Computed values

Calculations on LiMnTiO4 (C2/c) with r²SCAN+U yield a hole mass (along b) of 2.7 m_e, a hole mass (at 5° from the normal to the bc plane) of 3.9 m_e and a hole mass (at 5° from c) of 5.9 m_e.